Simulation summary

At the PBEsol+D3 level, SrLa2SnO6 in R-3 shows a volume of the unit cell (hexagonal axes) of 462.1 Å³ and a number of formula units Z of 3.
According to PBEsol, SnSSe in I41md has a volume of the unit cell (Z = 8) of 591.6 Å³ and a volume per atom of 24.65 Å³.
At the PET-OMAD-S (machine-learned potential) level, MgAg2SiTeSe3 in P1 shows a cell volume (8 atoms) of 206.4 Å³.
At the r2SCAN+rVV10 level, KPr3C2Te3 in C2221 shows a unit cell volume (Z = 4) of 1062 Å³.